DFT results

Crystal & Space group & System & Theory & Remark & Maximum zone-center phonon frequency (no LO-TO splitting) [1/cm] \\
\hline
RuTeSe & P213 & - & r2SCAN & without LO-TO splitting & 253 \\
dhcp Al & P63/mmc & +2.25% biaxial strain in the (0001) plane & PET-MAD-S 1.6 (machine-learned potential) & without LO-TO splitting & 346 \\
ordered ScSe$_{0.5}$S$_{0.5}$ & P6$_{3}$/mmc, hexagonal & - & PET-OMat-S (machine-learned potential) & without LO-TO splitting & 350 \\
K2AgSbO4 & I-4 & - & PBEsol & without LO-TO splitting & 662 \\
Ag6PdF12 & R-3 & - & r2SCAN & without LO-TO splitting & 524 \\
SSe$_{2}$Te$_{3}$Zn$_{6}$ & P3m1, trigonal & - & r2SCAN & without LO-TO splitting & 312 \\
LiBiTi2O6 & Pmm2 & - & SevenNet-l3i5 (machine-learned potential) & without LO-TO splitting & 769 \\
F$_{9}$K$_{5}$Th & Cmc2$_{1}$, orthorhombic & - & r2SCAN & without LO-TO splitting & 464 \\
CoAu3Ni3 & Imm2 & - & EAM (force field) & without LO-TO splitting & 246 \\
FeO$_{8}$P$_{2}$Zn & P2$_{1}$/m, monoclinic & - & r²SCAN+U & without LO-TO splitting & 1071 \\
MgPt2Si & I4/mmm & - & PET-OMat-S (machine-learned potential) & without LO-TO splitting & 319 \\
F$_{13}$RbSb$_{4}$ & I4/m, tetragonal & - & r²SCAN+rVV10 & has imaginary modes; without LO-TO splitting & 609 \\